First-principles data

AlInAs2(001) [P-4m2] [zincblende (100)] grown on MgSiAs2(001) [I-42d], fit 2 | r2SCAN+rVV10 | shortest interfacial contact distance 2.37 Å
TiSb2(101) [I4/mcm] grown on Na2Te(110) [Fm-3m] | r2SCAN+rVV10 | shortest interfacial contact distance 2.84 Å | interface dipole potential step ΔV 1.29 eV
SiO2(100) [P4_12_12] grown on Ge(110) [Fd-3m] | r2SCAN+rVV10 | shortest interfacial contact distance 1.81 Å
Fm-3m Ag(100) on P213 RuSi(100) | r2SCAN+rVV10 | shortest interfacial contact distance 2.48 Å | interface dipole potential step ΔV -0.451 eV
Cu3TaSe4(100) [P-43m] grown on SrBi2Ta2O9(100) [Cmc2_1] | r2SCAN+rVV10 | shortest interfacial contact distance 2.03 Å
YSi2(101) [I4_1/amd] grown on HfZrO4(110) [P-1] [baddeleyite (110)] | r2SCAN+rVV10 | shortest interfacial contact distance 2.17 Å | interface dipole potential step ΔV 0.10 eV
HoHg(100) [Pm-3m] grown on BaCu2O2(001) [I4_1/amd] | r2SCAN+rVV10 | shortest interfacial contact distance 2.07 Å | interface dipole potential step ΔV 0.749 eV
Ni3Sn4(001) [C2/m] grown on ZnGa2O4(100) [Fd-3m] | r2SCAN+rVV10 | shortest interfacial contact distance 1.92 Å
Ta2Se(001) [P4/nmm] grown on BaSnO3(100) [Pm-3m] | r2SCAN+rVV10 | shortest interfacial contact distance 3.02 Å | interface dipole potential step ΔV -1.19 eV
P63/mmc RhTe(10-10) on F-43m BeS(110) | r2SCAN+rVV10 | shortest interfacial contact distance 3.28 Å | interface dipole potential step ΔV 0.0475 eV
Zr3GeO8(101) [I-42m] grown on SrSi6N8(110) [Imm2] | r2SCAN+rVV10 | shortest interfacial contact distance 1.67 Å
Ti3Al(0001) [P6_3/mmc] grown on MgAl2O4(111) [Fd-3m] | r2SCAN+rVV10 | shortest interfacial contact distance 2.01 Å | interface dipole potential step ΔV 4.09 eV
SiO2(001) [P4_12_12] grown on Rb2SnCl6(100) [Fm-3m] | r2SCAN+rVV10 | shortest interfacial contact distance 2.10 Å
Ni2Si(001) [Pnma] grown on Gd3Ga5O12(110) [Ia-3d] | r2SCAN+rVV10 | shortest interfacial contact distance 1.62 Å | interface dipole potential step ΔV 2.08 eV
NbP(103) [I4_1md] grown on BaWO4(001) [I4_1/a] | r2SCAN+rVV10 | shortest interfacial contact distance 2.26 Å | interface dipole potential step ΔV 0.99 eV
Na(110) [Im-3m] grown on TiO2(110) [P4_2/mnm] | r2SCAN+rVV10 | shortest interfacial contact distance 2.31 Å | interface dipole potential step ΔV -2.17 eV